Computed values

| Crystal | Space group | Theory | Remark | Result |
|---|---|---|---|---|
| cubic CdO (cadmium oxide) | F4̄3m, cubic | PET-OMat-S (machine-learned potential) | - | volume of the unit cell 136.7 Å³; number of atoms in the cell 8; volume per atom 17.09 Å³ |
| RbAlPH | P63mc | DFT-LDA | - | volume of the unit cell (8 atoms) 164.9 Å³; volume per atom 20.61 Å³ |
| monoclinic Na₄Ga₂S₅ | P2₁/c, monoclinic | r2SCAN meta-GGA | - | volume of the unit cell (44 atoms) 966.2 Å³ |
| rhombohedral TeS₃ | R3̄c, rhombohedral | HSE12 | - | volume of the unit cell (hexagonal axes, 24 atoms) 492.8 Å³ |
| La6IrTe5 | C2/m | r2SCAN+rVV10 | - | volume of the unit cell (Z = 2) 797.0 Å³ |
| Zr12Ag2ZnGa | Fm-3 | PET-MAD-S 1.6 (machine-learned potential) | - | volume of the unit cell 1348 Å³; number of formula units Z 4; volume per atom 21.06 Å³ |
| tetragonal Ni₇Sn₂SiP₂ | I4/mmm, tetragonal | r2SCAN meta-GGA | - | volume of the unit cell 340.8 Å³; number of formula units Z 2 |
| tetragonal BaCdGaGe₂ | I4̄m2, tetragonal | PET-MAD-S 1.6 (machine-learned potential) | doubtful: it relaxed to a cell whose proportions differ from the given one's by over 8% | volume of the unit cell 243.3 Å³; number of formula units Z 2 |